First-principles data

r²SCAN with HSE06 band edges gives the Te_Bi defect in monoclinic Bi₂Te₄O₁₁ (Wyckoff position 4e (0.14, 0.12, 0.08), at the chemical potential limit most favorable to the defect) (remark: further charges may be stable) a defect formation energy E^f for a mid-gap Fermi level of 0.16 eV.
r²SCAN+rVV10 predicts that Nb₃Pt (111) (Pm3̄n) grown on Mg₂Sn (111) (Fm3̄m) has a minimum interfacial distance of 2.65 Å and an interface dipole potential step ΔV of 0.77 eV.